Task: estimate the DFT (PBEsol) result for cubic Nb6PtAl in Pm-3.
Answer: unit cell volume (8 atoms) 135.2 Å³

Task: estimate the r2SCAN meta-GGA result for rhombohedral YZrN2 in R-3m.
Answer: unit cell volume (hexagonal axes, Z = 3) 157.9 Å³

Q: What does r2SCAN meta-GGA give for orthorhombic Al4GaNP4 in Imm2?
A: The unit cell volume is 364.4 Å³ and the number of formula units Z is 2.

Task: estimate the r2SCAN meta-GGA result for EuMoON2 in P1.
Answer: unit cell volume 250.6 Å³ and number of formula units Z 4

Q: What does AM05 give for trigonal S in P3_221 (remark: doubtful: it relaxed to a cell whose proportions differ from the given one's by over 8%)?
A: The unit cell volume is 90.85 Å³ and the number of atoms in the cell is 3.

Task: estimate the vdW-DF-cx result for α-V2O5.
Answer: unit cell volume (14 atoms) 177.8 Å³ and volume per atom 12.70 Å³

Q: What does PET-OMat-S (machine-learned potential) give for hexagonal Ti2RhPtPb2 in P-6m2?
A: The unit cell volume (Z = 1) is 111.3 Å³.

Task: estimate the DFT (PBEsol) result for tetragonal Nd2Ni4AlSi3 in P-4m2.
Answer: unit cell volume 152.8 Å³, number of atoms in the cell 10 and volume per atom 15.28 Å³

Task: estimate the Stillinger-Weber (force field) result for Cd4S3Se in P3m1.
Answer: unit cell volume 204.2 Å³ and number of atoms in the cell 8

Q: What does HSE06 hybrid DFT give for cubic Mg2NiLi in Fm-3m?
A: The unit cell volume is 252.9 Å³ and the number of formula units Z is 4.

Q: What does r²SCAN+rVV10 give for tetragonal VTe4 in P4/mcc?
A: The unit cell volume (10 atoms) is 295.0 Å³ and the volume per atom is 29.50 Å³.

Q: What does PBE+D3(BJ) give for CdI2-type MgBr2?
A: The unit cell volume (Z = 1) is 78.90 Å³.

Q: What does r2SCAN meta-GGA give for W2Pt4Ni3 in C2/m?
A: The unit cell volume is 246.4 Å³ and the number of atoms in the cell is 18.

Q: What does PET-OMat-S (machine-learned potential) give for monoclinic Co4Al2Si3Ge in Cm?
A: The unit cell volume is 255.1 Å³ and the number of formula units Z is 2.

Task: estimate the SevenNet-l3i5 (machine-learned potential) result for cubic LiCa4B3N6 in Im-3m.
Answer: unit cell volume (28 atoms) 358.6 Å³

Q: What does r²SCAN+rVV10 give for trigonal Na3Mn2ZnP3 in P3m1?
A: The unit cell volume is 180.3 Å³ and the number of formula units Z is 1.